Computed values

Task: estimate the r2SCAN result for TiTa2Mn in P4/mmm.
Answer: volume 16 Å³/atom

Q: What does HSE06 give for La_Pb in ordered PbZr0.5Ti0.5O3 in R3m (site 3a at 0 0 0.5) (remark: further charges may be stable)?
A: The ZPL energy for hole capture by the 0 charge state is 3.32 eV, the relaxation energy for hole capture in charge state 0 is 0.70 eV, the mean phonon energy Eph for capture of a hole by the 0 charge state is 81 meV, the classical hole capture barrier from the configuration coordinate diagram (initial charge 0) is 2.44 eV, the peak emission energy Eem for hole capture at charge 0 (if radiative) is 2.62 eV and the emission FWHM at 300 K for hole capture in charge state 0 is 0.59 eV.